{"compound": "tetragonal Ir₃MnHf₄", "space_group": "No. 139", "method": "r²SCAN", "L* value": 77, "CIELAB a*": 0.00, "b* value": 2, "C*": 2}
{"compound": "hexagonal Mg₁₄LaCa", "space_group": "No. 187", "method": "r²SCAN", "L* value": 93, "CIELAB a*": 0.00, "b* value": 1, "C*": 1}
{"compound": "SiTeSe", "space_group": "C2/m", "method": "r2SCAN+rVV10", "L* value": 62, "CIELAB a*": 9, "b* value": 18, "C*": 20}
{"compound": "tetragonal AlPt₆Hf", "space_group": "No. 123", "method": "r²SCAN", "L* value": 80, "CIELAB a*": 5, "b* value": -2, "C*": 5}
{"compound": "Ta2Se3", "space_group": "C2/m", "method": "r2SCAN+rVV10", "L* value": 67, "CIELAB a*": -3, "b* value": 9, "C*": 10}
{"compound": "Y2Ga3Al2", "space_group": "Cmcm", "method": "r²SCAN", "L* value": 82, "CIELAB a*": -1, "b* value": 0.00, "C*": 1}
{"compound": "TiPt9In2", "space_group": "P4/mmm", "method": "r²SCAN", "L* value": 85, "CIELAB a*": -4, "b* value": 3, "C*": 5}
{"compound": "La2Mo2Si2C", "space_group": "C2/m", "method": "r²SCAN", "L* value": 75, "CIELAB a*": 0.00, "b* value": 2, "C*": 2}
{"compound": "tetragonal PtRuGd₂", "space_group": "No. 123", "method": "r²SCAN", "L* value": 78, "CIELAB a*": -1, "b* value": 7, "C*": 7}
{"compound": "rhombohedral Zn₁₇ScSr", "space_group": "No. 160", "method": "r²SCAN", "L* value": 84, "CIELAB a*": -1, "b* value": -5, "C*": 5}
{"compound": "hexagonal Ni₁₂Sc₂P₇", "space_group": "No. 174", "method": "r²SCAN", "L* value": 74, "CIELAB a*": -1, "b* value": 6, "C*": 6}
{"compound": "Sr2Pd15Bi2", "space_group": "R-3m", "method": "r²SCAN", "L* value": 82, "CIELAB a*": 0.00, "b* value": 3, "C*": 3}
{"compound": "Sr2GaBi5", "space_group": "I4mm", "method": "r2SCAN+rVV10", "L* value": 87, "CIELAB a*": -1, "b* value": 2, "C*": 2}
{"compound": "tetragonal Pt₄La₂Ge₃As", "space_group": "No. 115", "method": "r²SCAN", "L* value": 75, "CIELAB a*": -1, "b* value": 8, "C*": 8}
{"compound": "LaMg7Zn5", "space_group": "Imm2", "method": "r²SCAN", "L* value": 90, "CIELAB a*": -1, "b* value": 3, "C*": 3}
{"compound": "tetragonal AuPdNi", "space_group": "No. 129", "method": "r²SCAN", "L* value": 84, "CIELAB a*": -1, "b* value": 3, "C*": 3}